r²SCAN+rVV10 gives a self-localized hole in SnHPO<sub>4</sub> (P2<sub>1</sub>/c) an E<sub>ST</sub> of 0.87 eV, an E<sub>t</sub> − E<sub>v</sub> of 2.42 eV, an energy cost of the lattice distortion of 1.55 eV and a hopping energy barrier E<sub>hop</sub> of 0.39 eV.
r²SCAN predicts that a self-localized hole in T2-MgAl<sub>2</sub>C<sub>2</sub> (remark: no self-trapped carrier was found) has an E<sub>ST</sub> of 0.00 eV.
r²SCAN gives a self-localized hole in ZnGa<sub>4</sub>As<sub>4</sub>S (R3m) (remark: no self-trapped carrier was found) an E<sub>ST</sub> of 0.00 eV.
r²SCAN+rVV10 predicts that a self-trapped electron in SrSbS2F (P-1) (remark: no self-trapped carrier was found) has an E<sub>ST</sub> of 0.00 eV.
r²SCAN predicts that a self-trapped electron in Hf3ZrO8 (I-42m) has an E<sub>ST</sub> of 0.68 eV, an energy level below the conduction band minimum of 1.75 eV, an energy cost of the lattice distortion of 1.07 eV and a hopping energy barrier E<sub>hop</sub> of 0.28 eV.
r²SCAN predicts that a self-localized hole in LiTlNd<sub>2</sub>Mo<sub>4</sub>O<sub>16</sub> (C2/c) has an E<sub>ST</sub> of 0.63 eV, an E<sub>t</sub> − E<sub>v</sub> of 1.52 eV, an energy cost of the lattice distortion of 0.89 eV and a hopping energy barrier E<sub>hop</sub> of 0.21 eV.
r²SCAN predicts that a self-localized electron in Ag<sub>3</sub>HfF<sub>7</sub> (Cm) has an E<sub>ST</sub> of 0.45 eV, an energy level below the conduction band minimum of 1.69 eV and an energy cost of the lattice distortion of 1.24 eV.
r²SCAN predicts that a self-trapped electron in Li4CaB10O16(OH)4 (Pnc2) has an E<sub>ST</sub> of 0.99 eV, an energy level below the conduction band minimum of 3.42 eV, an energy cost of the lattice distortion of 2.43 eV and a hopping energy barrier E<sub>hop</sub> of 0.99 eV.
r²SCAN+rVV10 predicts that a self-localized hole in KLaTe<sub>2</sub> (R-3m) (remark: no self-trapped carrier was found) has an E<sub>ST</sub> of 0.00 eV.